Crystal	Symmetry	Method	Smallest direct gap from quasiparticle self-consistent GW [eV]
NaLi2NbSe4	C2, #5	QSGW	2.64